Task: estimate the r²SCAN+rVV10 result for CsSrBi [P4/nmm].
Answer: volume of the unit cell (6 atoms) 294.9 Å³ and volume per atom 49.15 Å³

Task: estimate the r2SCAN result for CsDyZnSe3 [Cmcm].
Answer: volume of the unit cell (Z = 4) 731.0 Å³

Task: estimate the r2SCAN result for Ta2Au [Fmmm].
Answer: volume of the unit cell 210.7 Å³ and number of atoms in the cell 12

Task: estimate the MACE-MPA-0 (machine-learned potential) result for LaRhGe3 [I4mm].
Answer: volume of the unit cell (Z = 2) 202.6 Å³ and volume per atom 20.26 Å³

Q: What does SevenNet-l3i5 (machine-learned potential) give for BaPtSn3 [Fmm2]?
A: The volume of the unit cell is 557.9 Å³ and the number of formula units Z is 4.

Task: estimate the EAM (force field) result for AuCu I.
Answer: volume of the unit cell (Z = 1) 28.85 Å³

Q: What does PBEsol give for Ti2SnO [P63/mmc]?
A: The volume of the unit cell is 114.5 Å³ and the number of formula units Z is 2.

Q: What does rigid-ion Morse (force field) give for ZrO2 (zirconium dioxide) [Pbca]?
A: The volume of the unit cell (24 atoms) is 320.0 Å³.

Q: What does PET-MAD-S 1.6 (machine-learned potential) give for Mg3ZnAg2 [P4/mmm]?
A: The volume of the unit cell (6 atoms) is 106.1 Å³.

Q: What does PBEsol give for Zn2Cd2SSe2Te [Amm2]?
A: The volume of the unit cell (16 atoms) is 409.0 Å³.

Q: What does PBE give for Sc2O3 [C2/m]?
A: The volume of the unit cell (Z = 4) is 263.8 Å³ and the volume per atom is 13.19 Å³.

Q: What does HISS+SOC give for W5AlN6 [P3m1]?
A: The volume of the unit cell (12 atoms) is 135.2 Å³ and the volume per atom is 11.27 Å³.